Crystal	Space group	Case	Functional	Remark	Result
Sr₂MgAg₂	#127	-	r2SCAN	-	calculated bandgap energy 0.0 eV
MnNiPt₆	#123	-	r2SCAN	-	average Bader charge of Mn 1.13 e; average Bader charge of Ni 0.56 e; average Bader charge of Pt -0.28 e
SrRu2Zn2C	P4/mmm	-	r2SCAN	-	formation energy -0.2 eV per atom
BFN	#164	-	r2SCAN+U	-	VBM offset between the two spin channels 0.07 eV; absolute difference between majority- and minority-spin CBM energies 0.26 eV
Mg2Hf3Pt3	P63/mcm	-	r2SCAN	-	⟨V_Bader⟩(Mg) 5.5 Å³; ⟨V_Bader⟩(Hf) 15.5 Å³; ⟨V_Bader⟩(Pt) 29.8 Å³
NbSn₂S₄Se₂	#12	sheet, 1 ML	optB88-vdW	-	work function φ 5.8 eV
Y₄CuAg₂Zn	#166	-	r2SCAN	-	interband contribution to ε_2 at 0.5 eV 55; interband contribution to ε_2 at 0.75 eV 49; interband contribution to ε_2 at 1 eV 27; interband contribution to ε_2 at 1.25 eV 13; interband contribution to ε_2 at 1.5 eV 9.0; interband contribution to ε_2 at 2 eV 8.6
SrCa5Pb2Br16	Cm	-	HSEsol	-	formation energy -1.9 eV per atom
AmMg3P3	P63/mmc	-	r2SCAN	-	CIE 1976 lightness 54; color coordinate a* 4; CIELAB b* (+ yellow, − blue) -8; CIELAB chroma C* 9
rhombohedral antimony(III) selenide	-	-	HSE06 + SOC	-	S (undoped, 300 K) -82 μV K⁻¹; S (undoped, 600 K) -36 μV K⁻¹
Ca₇Pd₂Au₂	#44	-	r2SCAN	-	free-carrier plasma energy without interband screening 3.05 eV; lowest bare plasma energy over all polarisations 2.86 eV; lowest plasmon excitation energy 8.90 eV; −ε_1/ε_2 at 633 nm 1.2; solar energy absorption of an opaque layer 35 %; T_vis of a 10 nm film 48 %
6R-tantalum(IV) selenide	-	-	r2SCAN+rVV10	-	electronic DOS at the Fermi energy 0.50 per eV per atom
Ni₂RuPt	#123	-	r2SCAN	-	interband contribution to ε_2 at 3 eV 14; interband contribution to ε_2 at 5 eV 4.3
Fe₂Ge	-	(110) film, t ≈ 11 Å, outermost Fe atoms replaced with Mn	HSE06	doubtful	work function φ 4.1 eV
AgBS₂	#122	-	r2SCAN	-	volume per atom 16 Å3/atom
monoclinic ZnSiO₃ (110) covered by orthorhombic MoP₂ (021)	-	-	r2SCAN+rVV10	-	shortest interatomic distance across the interface 1.62 Å; interface dipole potential -1.52 eV
NiSi₆₄	#215	(111)-oriented surface, Ni-terminated, with 16 Si beneath, from the bulk band edges	r2SCAN	-	surface ionization energy 5.1 eV
Ag₃LaZr₂	#123	-	SevenNet-l3i5 (machine-learned potential)	-	VRH shear modulus G 13.34 GPa; Young's modulus (Voigt–Reuss–Hill average) 37.83 GPa; single-crystal elastic constant C11 81.15 GPa; single-crystal elastic constant C12 79.08 GPa; single-crystal elastic constant C13 67.70 GPa; single-crystal elastic constant C33 99.12 GPa
Au₆InSb	#139	-	r2SCAN	-	formation energy 0.0 eV per atom
Pt₂Ge₃	#167	-	r2SCAN	-	real part of the dielectric function at 633 nm 0.22; ε″(633 nm) 21
ScGeSe	P4/nmm	-	r2SCAN	-	CIE 1976 lightness 71; color coordinate a* 10; CIELAB b* (+ yellow, − blue) 1; CIELAB chroma C* 10
ZnIn₂Te₃Se	#1	-	r2SCAN and r2SCAN+rVV10	-	highest linear electro-optical (Pockels) coefficient 7.26 pm/V; maximum electro-optic figure of merit n³r 180 pm/V; highest n³r normalized by the relative permittivity in the field direction 15.5 pm/V
CaZn₃Te₄	#115	-	PBEsol	-	lowest optical-branch frequency at the BZ center (negative for an imaginary mode) 21.58 1/cm
Y₃GeN₂	#194	-	r2SCAN	-	volume-normalized absorption cross section of a small nanosphere in water (400–700 nm) 28 μm²/μm³; volume-normalized absorption cross section of a small nanosphere in water (700–1350 nm) 5.8 μm²/μm³